We ran r2SCAN meta-GGA on La2PdAu3Si4 (space group P-4m2) and found that its ρ is 9.32 g cm⁻³. When NaRaTaSe4 (space group P2_1/m) is calculated with r2SCAN+rVV10, the 5d orbital population per Ta atom (occupied states) is 3.7, the 4p orbital population per Se atom (occupied states) is 4.8 and the occupied Se 4p band center relative to the valence band maximum is -1.78 eV.